With DFT-HSE06, we obtain for the (10-11) surface of trigonal Ba2LaFe3O9 (P-3m1) (terminated by half a plane of FeO2, with BaO beneath, from the bulk band edges) a surface electron affinity of 4.49 eV.
With r2SCAN+rVV10 shifted to the HSE06 gap, we obtain for CsCuHfSe2S (Cmcm) a calculated onset above band gap of 0.03 eV, an onset of direct absorption at 10 per μm of 2.55 eV, a direct absorption at 589 nm of 3.7 per μm and an efficiency of an ideal solar cell 0.5 μm thick by direct absorption of 31.6 %.
With DFT-r2SCAN, we obtain for tetragonal MgPdPt4Sb (P4/mmm) a calculated band gap with spin-orbit coupling of 0.00 eV.
Calculations on the (11-20) surface of hexagonal Sc3Zr (P-6m2) (film thickness 9.8 Å) with rev-vdW-DF2 yield a work function of 3.29 eV.
With DFT-r2SCAN, we obtain for orthorhombic Sc6Cu2In (Immm) a resistivity times mean free path along worst axis of 57.0 ×10⁻¹⁶ Ω m² and a spin polarisation of current of 25 %.
With DFT-r2SCAN, we obtain for orthorhombic MgB (Fmmm) (remark: elastically unstable) an elastic constant (C44) of -18.5 GPa, an elastic constant (C55) of 42.3 GPa and an elastic constant (C66) of 131 GPa.
With r2SCAN+D3(BJ), we obtain for orthorhombic TaPtTe5 (Cmcm) (biaxially strained by -3% in the (010) plane) a longest distance from Ta to its first shell of neighbours of 2.921 Å and a strain normal to the (010) plane of 1.825 %.
With HSE12s, we obtain for monoclinic barium bismuthate (C2/m) (biaxially strained by +1% in the (001) plane) a calculated smallest direct gap of 2.221 eV, an energy relative to the unstrained cell of 1.979 meV/atom and a mean in-plane stress, positive in tension of 1.926 GPa.
With mBEEF, we obtain for triclinic C8H26Al2N4 (P-1) a mean electron mass of 1.16 electron masses.
Calculations on tetragonal HfTi2AlC (P4/mmm) with DFT-r2SCAN yield a bulk modulus of 159 GPa.
With DFT-r2SCAN, we obtain for orthorhombic SrGe5 (Imma) an energy of formation of -0.12 eV per atom.
Calculations on orthorhombic Pd3Pt4Sn (Pmma) with DFT-r2SCAN yield a volume of 15.6 Å³ per atom.
With DFT-r2SCAN, we obtain for hexagonal VGe2 (vanadium digermanide) (P6_222) a plasma frequency of 2.77 eV, a rms Fermi velocity of 3.45 ×10⁵ m/s, a resistivity times mean free path of 26.1 ×10⁻¹⁶ Ω m², a lowest plasma frequency of 2.64 eV, a highest plasma frequency of 3.03 eV and a resistivity times mean free path along best axis of 23.9 ×10⁻¹⁶ Ω m².
With GW (G0W0 from HSE06), we obtain for ZnInSbSe (R3m) a calculated band gap of 0.35 eV.
With r2SCAN with HSE06 band edges, we obtain for V3Pt on InGaP2(001) (remark: this method failed its lab check) an electron barrier of 0.73 eV and a hole barrier of 1.00 eV.
Calculations on Li replacing Zn (Li_{Zn}) in monoclinic Mg5ZnO6 (C2/m) with r2SCAN with HSE06 band edges (remark: further charges may be stable) yield an emission width at 300 K (electron capture at charge 0) of 0.71 eV.